Calculations on WPdBaO6 in P312 (temperature: 300 K) with r2SCAN meta-GGA yield a cubic anharmonic force as a percentage of the harmonic force at classical thermal displacements of 16, a percent of heat-carrying phonon scattering due to four-phonon processes of 6 and a coherences' conductivity κ_C as a percentage of total lattice thermal conductivity of 5.

With r²SCAN+rVV10, we obtain for AmOBr in P4/nmm (temperature: 300 K) a cubic anharmonic force as a percentage of the harmonic force at classical thermal displacements of 16, a percent of heat-carrying phonon scattering due to four-phonon processes of 13 and a coherences' conductivity κ_C as a percentage of total lattice thermal conductivity of 2.